TlVO(SO4)2 (P212121), F on O's site, site 4a at 0.21 0.23 0.62, in the growth that favours it most; r²SCAN with HSE06 band edges (remark: further charges may be stable); midgap formation energy: -0.02 eV
As$_4$BeSi$_2$Zn (I$\bar{4}$), zinc vacancy (V$_\text{Zn}$), in the growth that favours it most; r²SCAN with HSE06 band edges (remark: further charges may be stable); midgap formation energy: 1.36 eV
CdCu$_2$SSnTe$_3$ (Cm), fluorine atom occupying a sulfur lattice site (F$_\text{S}$), in the growth that favours it most; r²SCAN+rVV10 with HSE06 band edges; midgap formation energy: 1.55 eV
AgAsO$_6$Te (P$\bar{3}$1c), fluorine atom occupying an oxygen lattice site (F$_\text{O}$), in equilibrium with the phases into which the crystal would decompose; r²SCAN with HSE06 band edges (remark: further charges may be stable); midgap formation energy: 1.05 eV
Al$_4$SnSe$_7$ (aluminum tin selenide) (Pc), antisite selenium on the aluminum sublattice (Se$_\text{Al}$), site 2a at 0 0.06 0, in the growth that favours it most; r²SCAN+rVV10 with HSE06 band edges; midgap formation energy: 1.97 eV
Ba4Sn3O10 (I4/mmm), Sn on Ba's site, site 4e at 0 0 0.3, in the growth that favours it most; r²SCAN with HSE06 band edges (remark: further charges may be stable); midgap formation energy: 0.75 eV
AgPtO$_2$ (silver platinum oxide) (P2/m), carbon atom occupying an oxygen lattice site (C$_\text{O}$), site 2n at 0.41 0.5 0.77, in equilibrium with the phases into which the crystal would decompose; r²SCAN with HSE06 band edges (remark: further charges may be stable); midgap formation energy: 4.07 eV
BaCu$_6$Ge$_2$S$_8$ (Pbcm), nitrogen atom occupying a sulfur lattice site (N$_\text{S}$), site 4d at 0.42 0.77 0.25, in the growth that favours it most; r²SCAN with HSE06 band edges (remark: further charges may be stable); midgap formation energy: 2.06 eV
moissanite-6H (silicon carbide), phosphorus atom occupying a carbon lattice site (P$_\text{C}$), site 2b at 1/3 2/3 0.71, in the growth that favours it most; r²SCAN with HSE06 band edges (remark: further charges may be stable); midgap formation energy: 1.39 eV
α-copper gallium oxide, gallium vacancy (V$_\text{Ga}$), in the growth that favours it most; r²SCAN with HSE06 band edges (remark: further charges may be stable); midgap formation energy: 2.78 eV
lanthanum diarsenide (P2$_1$/c), hydrogen interstitial (H$_\text{i}$), in the growth that favours it most; r²SCAN+rVV10 with HSE06 band edges (remark: further charges may be stable); midgap formation energy: 1.30 eV
YSc2N3 (P-3m1), interstitial H, in the growth that favours it most; r²SCAN with HSE06 band edges; midgap formation energy: 0.91 eV
molybdenum ditelluride (P$\bar{6}$m2), molybdenum vacancy (V$_\text{Mo}$), site 2g at 0 0 0.25, in the growth that favours it most; r²SCAN+rVV10 with HSE06 band edges (remark: further charges may be stable); midgap formation energy: 2.62 eV
rhombohedral samarium oxyfluoride, hydrogen interstitial (H$_\text{i}$), in the growth that favours it most; r²SCAN with HSE06 band edges; midgap formation energy: 1.41 eV
GePdS$_2$Se (C2/m), antimony atom occupying a germanium lattice site (Sb$_\text{Ge}$), in the growth that favours it most; r²SCAN+rVV10 with HSE06 band edges; midgap formation energy: 1.30 eV
ordered BeTe$_{0.6}$Se$_{0.4}$ (I$\bar{4}$m2), nitrogen atom occupying a tellurium lattice site (N$_\text{Te}$), site 2c at 0 0.5 0.25, in the growth that favours it most; r²SCAN with HSE06 band edges; midgap formation energy: 1.34 eV
ordered CdTe$_{0.25}$Se$_{0.75}$ (R3m), nitrogen atom occupying a tellurium lattice site (N$_\text{Te}$), in the growth that favours it most; r²SCAN+rVV10 with HSE06 band edges; midgap formation energy: 2.49 eV
YScO3 (P63cm), O vacancy, site 6c at 0.36 0 0.44, in the growth that favours it most; r²SCAN with HSE06 band edges (remark: further charges may be stable); midgap formation energy: -2.14 eV
GeO$_4$Ti (Cmmm), hydrogen interstitial (H$_\text{i}$), in the growth that favours it most; r²SCAN with HSE06 band edges (remark: further charges may be stable); midgap formation energy: -0.26 eV
GeInLaS$_4$ (P2$_1$), iron atom occupying a germanium lattice site (Fe$_\text{Ge}$), in the growth that favours it most; r²SCAN+rVV10 with HSE06 band edges; midgap formation energy: 0.41 eV
ordered GeTe$_{0.5}$Se$_{0.5}$ (Pm), antisite selenium on the tellurium sublattice (Se$_\text{Te}$), in the growth that favours it most; r²SCAN+rVV10 with HSE06 band edges; midgap formation energy: 0.04 eV
bismuth diselenide (C2/m), antimony atom occupying a selenium lattice site (Sb$_\text{Se}$), site 4i at 0.39 0 0.93, in the growth that favours it most; r²SCAN+rVV10 with HSE06 band edges (remark: further charges may be stable); midgap formation energy: 1.63 eV
Sr$_2$ZnP$_2$ (strontium zinc phosphide) (Cmc2$_1$), hydrogen interstitial (H$_\text{i}$), in the growth that favours it most; r²SCAN+rVV10 with HSE06 band edges; midgap formation energy: 1.22 eV
gallium(III) nitride, aluminum atom occupying a gallium lattice site (Al$_\text{Ga}$), in the growth that favours it most; r²SCAN with HSE06 band edges; midgap formation energy: -0.05 eV